Simulation summary

At the DFT-r2SCAN level, Cu2Al2S3O in #6 shows an average nearest-neighbor distance around O (CN = 4) of 1.991 Å and an average nearest-neighbor distance around S (CN = 4) of 2.352 Å.